{"formula": "Li-Ga compound Li3Ga", "sg": "Fm-3m", "case": "under biaxial strain of -2.4% in the (110) plane", "xc": "DFT-LDA", "remark": "without LO-TO splitting", "top zone-centre optical mode [cm⁻¹]": 460}
{"formula": "TbAg(C2O4)(SO4)·H2O", "sg": "C2/m", "xc": "r2SCAN+rVV10", "remark": "has imaginary modes; without LO-TO splitting", "top zone-centre optical mode [cm⁻¹]": 3738}
{"formula": "Cu3Ir4Ge2 (copper iridium germanide)", "sg": "P-3m1", "xc": "r2SCAN meta-GGA", "remark": "without LO-TO splitting", "top zone-centre optical mode [cm⁻¹]": 250}
{"formula": "Br2 Cl4 Cs2 S1", "sg": "I4/mmm", "xc": "HSE06 hybrid DFT", "remark": "without LO-TO splitting", "top zone-centre optical mode [cm⁻¹]": 339}
{"formula": "WC-type RuB", "case": "under biaxial strain of +1% in the (10-10) plane", "xc": "SG4", "remark": "without LO-TO splitting", "top zone-centre optical mode [cm⁻¹]": 551}
{"formula": "Cd1 Pb3 S2 Se2", "sg": "R3m", "case": "-4.5% [11-20] uniaxial strain", "xc": "r2SCAN meta-GGA", "remark": "without LO-TO splitting", "top zone-centre optical mode [cm⁻¹]": 250}
{"formula": "LuMoO4", "sg": "C2/c", "xc": "PBEsol+U", "remark": "without LO-TO splitting", "top zone-centre optical mode [cm⁻¹]": 795}
{"formula": "Al4 Ba1 Na2 O16 Si4", "sg": "Iba2", "xc": "r2SCAN meta-GGA", "remark": "without LO-TO splitting", "top zone-centre optical mode [cm⁻¹]": 1103}